Simulation summary

r2SCAN+rVV10 run on GeIBr (P3m1) finished: in-plane (ab) electron effective mass = 0.28 m_0, electron m* (∥ c) = 1.4 m_0